1. ScVO3 (Pnma): r²SCAN+U, with HSE06's ε∞ highest vibration at Γ, with the longitudinal shift 780 cm⁻¹